DFT results

crystal  space group  method  remark  magnetic moment [μB/formula unit]
monoclinic Ga₃AsTeSe₂  Cm  r2SCAN+rVV10  -  0.00
ZrRuCoGe  F-43m  r²SCAN  another spin order may be lower  1.00
tetragonal Eu₂AlGe₂  P4/mbm  r²SCAN  -  0.00
trigonal AgMnAtO₆  P312  r²SCAN  -  2.93
monoclinic FeZnO₂  C2/m  r²SCAN  not the ground state  0.00
tetragonal ZnIn₂SnP₄  I4̄2m  r2SCAN+rVV10  -  0.00
tetragonal MnFeNi₄Pd₂  P4̄m2  r²SCAN  another spin order may be lower  10.63
Eu3Ga  Fm-3m  GGA-PBEsol  another spin order may be lower  21.96
orthorhombic bixbyite manganese(III) oxide  -  vdW-DF2  -  4.0
Ba2CrNbO6  Fm-3m  r2SCAN+U  -  0.00
tetragonal Mo₄As  P4/nmm  r²SCAN  -  0.00
Fe2Ru9Au  P4/mmm  r²SCAN  doubtful  0.24
triclinic C₁₂H₁₀CuN₁₂  P1̄  r2SCAN+D4  -  1.00
tetragonal Li₁₃Co₈Ni₈H₁₅  I4/mmm  r²SCAN  the magnetic order is undecided  20.05
Na3Mn4Pd8O24  C2/m  r2SCAN+U  the magnetic order is undecided  15.00
Cs2MgNiF6  P4/mmm  PBE+U  -  0.00
rhombohedral Ni₆Mo₂Sb₂O₁₇  R32  r2SCAN+U+rVV10  the magnetic order is undecided  0.00
tetragonal ZnBeS₂  I4̄2d  r2SCAN+rVV10  -  0.00
hexagonal ThPt₂Al₃  P6/mmm  r²SCAN  -  0.00
tetragonal Na₂NpF₈  I4/mmm  r²SCAN  -  1.00
cubic BaSrTiRuO₆  F4̄3m  r²SCAN  another spin order may be lower  2.0
hexagonal Au₄Ga₃RhO₈  P6₃/mmc  r²SCAN  -  0.00
CuS2  Pa-3  GGA-PBEsol  -  0.00
Cu2MgF8  P21/c  r²SCAN  -  0.00